When Li₂KF₃ (space group I4/mmm) is calculated with PET-MAD-S 1.6 (machine-learned potential) (remark: doubtful: the cell is unstable against strain in DFT), the elastic constant C11 is 66.92 GPa, the elastic constant C12 is 98.14 GPa, the elastic constant C13 is 12.10 GPa, the elastic constant C33 is 95.51 GPa and the elastic constant C44 is 19.57 GPa.
We ran MS1 on Cs4AuAgAs2 (space group C2/m) and found that its volume is 38 Å³ per atom.